- CoCu2 [Fm-3m, No. 225]: GGA-PBEsol (remark: another spin order may be lower) magnetic moment per formula unit 1.59 μB
- NiPt5 [Cmmm, No. 65]: r2SCAN meta-GGA magnetic moment per formula unit 2.16 μB
- VMn2Ir3Au2 [Pmma]: r2SCAN meta-GGA (remark: the magnetic order is undecided) magnetic moment per formula unit 0.00 μB
- BaAgGe [P63/mmc, No. 194]: r2SCAN meta-GGA magnetic moment per formula unit 0.00 μB
- SnNb3S6 [P-6m2, No. 187]: r2SCAN meta-GGA (remark: the magnetic order is undecided) magnetic moment per formula unit 1.11 μB
- NOBr3 [P21/m, No. 11]: r2SCAN+D4 magnetic moment per formula unit 0.00 μB
- ZrTiPbO2 [Cmcm]: HSE06 hybrid DFT (remark: doubtful: the cell isn't fully relaxed; another spin order may be lower) magnetic moment per formula unit 1.22 μB
- KPtTe2 [C2/m]: r2SCAN+rVV10 magnetic moment per formula unit 0.00 μB
- BaSnBr3F [P21/m, No. 11]: r2SCAN+rVV10 magnetic moment per formula unit 0.00 μB
- CuGaSeS [Pmm2]: HSE06 hybrid DFT magnetic moment per formula unit 0.00 μB
- BiZrIrO6 [P-31c, No. 163]: r2SCAN meta-GGA magnetic moment per formula unit 2.00 μB
- LaSmYMgO5Cl [P21/c, No. 14]: r2SCAN meta-GGA (remark: 4f moments left out) magnetic moment per formula unit 0.00 μB